When a film of titanium nitride (001) on sodium chloride (001) is calculated with r2SCAN+rVV10 with HSE06 band edges, the n-type Schottky barrier is 1.54 eV.

When the Pt$_3$Si/AlGaN$_2$(000$\bar{1}$) metal-semiconductor junction is calculated with r2SCAN with HSE06 band edges (remark: this method failed its lab check), the n-type Schottky barrier is 1.95 eV and the p-type Schottky barrier is 2.23 eV.

We ran r2SCAN+rVV10 with HSE06 band edges on a carbon(0001) (P6$_3$/mmc) contact to K$_3$OI(100) (Pm$\bar{3}$m) (remark: this method failed a lab check: a barrier's change between two metals on one substrate) and found that its n-type Schottky barrier is 1.65 eV and its p-type Schottky barrier is 0.703 eV.

When a ScPt$_3$(100) (Pm$\bar{3}$m) contact to magnesium indium sulfide (100) (Fd$\bar{3}$m) is calculated with r2SCAN+rVV10 with HSE06 band edges (remark: this method failed a lab check: a barrier's change between two metals on one substrate), the n-type Schottky barrier is 0.33 eV and the p-type Schottky barrier is 2.39 eV.

We ran r2SCAN+rVV10 with HSE06 band edges on a Ta$_2$Se$_3$(10$\bar{1}$) (P2$_1$/m) contact to indium antimonide (100) (F$\bar{4}$3m) (remark: this method failed a lab check: a barrier's change between two metals on one substrate) and found that its n-type Schottky barrier is 0.20 eV and its p-type Schottky barrier is -0.11 eV.

When a niobium nitride (10$\bar{1}$0) (P$\bar{6}$m2) contact to ZrCoBi(110) (F$\bar{4}$3m) is calculated with r2SCAN+rVV10 with HSE06 band edges (remark: this method failed a lab check: a barrier's change between two metals on one substrate), the n-type Schottky barrier is 0.37 eV and the p-type Schottky barrier is 0.93 eV.

We ran r2SCAN+rVV10 with HSE06 band edges on a film of titanium nitride (001) on Hf-ended strontium hafnate (101) and found that its n-type Schottky barrier is 1.65 eV.

When a lanthanum hexaboride (111) (Pm$\bar{3}$m) contact to arsenic telluride (100) (C2/m) is calculated with r2SCAN+rVV10 with HSE06 band edges (remark: this method failed a lab check: a barrier's change between two metals on one substrate), the n-type Schottky barrier is -0.05 eV and the p-type Schottky barrier is 0.72 eV.

We ran r2SCAN+rVV10 with HSE06 band edges on a Zr$_5$Al$_3$C(10$\bar{1}$0) (P6$_3$/mcm) contact to calcium stannate (001) (Pnma) (remark: this method failed a lab check: a barrier's change between two metals on one substrate) and found that its n-type Schottky barrier is 0.05 eV and its p-type Schottky barrier is 4.15 eV.

We ran r2SCAN with hybrid band edges on the 4H-SiC/Zr$_{0.8}$Al$_{0.2}$O$_{1.9}$ interface (remark: a learned potential made the glass; this method failed a lab check: barrier for electrons) and found that its conduction band discontinuity (Zr$_{0.8}$Al$_{0.2}$O$_{1.9}$ relative to 4H-SiC) is 0.534 eV.

We ran r2SCAN+rVV10 with HSE06 band edges on a tantalum(110) (Im$\bar{3}$m) contact to aluminum nitride (10$\bar{1}$0) (P6$_3$mc) (remark: this method failed a lab check: a barrier's change between two metals on one substrate) and found that its n-type Schottky barrier is 2.56 eV and its p-type Schottky barrier is 3.08 eV.

When a tantalum hemicarbide (10$\bar{1}$0) (P$\bar{3}$m1) contact to TlAgTe(100) (Pnma) is calculated with r2SCAN+rVV10 with HSE06 band edges (remark: this method failed a lab check: a barrier's change between two metals on one substrate), the n-type Schottky barrier is 0.659 eV and the p-type Schottky barrier is 0.221 eV.

When Fm-3m Al(111) on Fm-3m Cs2TeBr6(111) is calculated with r2SCAN+rVV10 with HSE06 band edges (remark: this method failed a lab check: a barrier's change between two metals on one substrate), the n-type Schottky barrier is 1.02 eV and the p-type Schottky barrier is 1.42 eV.

We ran r2SCAN+rVV10 with HSE06 band edges on a film of bismuth(0001) on SnO2-ended barium stannate (001) and found that its n-type Schottky barrier is 0.13 eV.

We ran r2SCAN+rVV10 with HSE06 band edges on P-6m2 NbN(10-11) on P42/mnm TiO2(110), fit 4 (remark: this method failed a lab check: a barrier's change between two metals on one substrate) and found that its n-type Schottky barrier is 0.399 eV and its p-type Schottky barrier is 2.98 eV.

We ran r2SCAN with HSE06 band edges on the Yb$_3$Ge$_5$/AlGaAs$_2$(001) metal-semiconductor junction (remark: this method failed a lab check: a barrier's change between two contacts on one III–V crystal; this method failed a lab check: a barrier's change between two nitrides or other such compounds on Si or Ge) and found that its n-type Schottky barrier is 0.586 eV and its p-type Schottky barrier is 1.15 eV.

When a silver(111) (Fm$\bar{3}$m) contact to potassium telluride (111) (Fm$\bar{3}$m) is calculated with r2SCAN+rVV10 with HSE06 band edges (remark: this method failed a lab check: a barrier's change between two metals on one substrate), the n-type Schottky barrier is 0.922 eV and the p-type Schottky barrier is 1.86 eV.

We ran r2SCAN+rVV10 with HSE06 band edges on a NiMnSb(111) (F$\bar{4}$3m) contact to BaMg$_2$P$_2$(0001) (P$\bar{3}$m1) (remark: this method failed a lab check: a barrier's change between two metals on one substrate) and found that its n-type Schottky barrier is 0.58 eV and its p-type Schottky barrier is 1.18 eV.

We ran r2SCAN+rVV10 with HSE06 band edges on a tungsten carbide (11$\bar{2}$0) (P$\bar{6}$m2) contact to magnesium niobate (100) (Pbcn) (remark: this method failed a lab check: a barrier's change between two metals on one substrate) and found that its n-type Schottky barrier is 0.84 eV and its p-type Schottky barrier is 4.34 eV.

When a dinickel germanide (101) (Pnma) contact to hexaindium heptasulfide (001) (P2$_1$/m) is calculated with r2SCAN+rVV10 with HSE06 band edges (remark: this method failed a lab check: a barrier's change between two metals on one substrate), the n-type Schottky barrier is 0.500 eV and the p-type Schottky barrier is 0.205 eV.

We ran r2SCAN+rVV10 with HSE06 band edges on monolayer PtS2 on NbS2 (remark: this method failed a lab check: a barrier's change between two contacts, against spectra) and found that its n-type Schottky barrier is 1.75 eV and its p-type Schottky barrier is 0.901 eV.

When a film of magnesium(0001) on diamond-structured carbon(110) is calculated with r2SCAN+rVV10 with HSE06 band edges, the n-type Schottky barrier is 4.09 eV.

When a titanium(10$\bar{1}$0) (P6$_3$/mmc) contact to copper selenophosphate (010) (Pmn2$_1$) is calculated with r2SCAN+rVV10 with HSE06 band edges (remark: this method failed a lab check: a barrier's change between two metals on one substrate), the n-type Schottky barrier is 0.69 eV and the p-type Schottky barrier is 0.38 eV.

When a LaRh(010) (Cmcm) contact to lanthanum oxide (0001) (P$\bar{3}$m1) is calculated with r2SCAN+rVV10 with HSE06 band edges (remark: this method failed a lab check: a barrier's change between two metals on one substrate), the n-type Schottky barrier is 1.45 eV and the p-type Schottky barrier is 3.82 eV.